Compound & Space group & System & Theory & Remark & E$_f$ [eV] \\
\hline
Mg3Zn3S4Te2 & P3m1 & neutral Mg vacancy (site 3 of 3), 36-atom cell, from the pure elements & r2SCAN+rVV10 & doubtful: it includes the strain energy of another functional's geometry & 2.86 \\